When Cu₅Pd₃Sn₃ (Cm) is calculated with PET-OMat-S (machine-learned potential) (remark: doubtful: the cell and its end members may not have kept one structure), the energy of mixing from Pd8Sn3 and Cu8Sn3 in the C2/m structure is -55.13 meV/atom.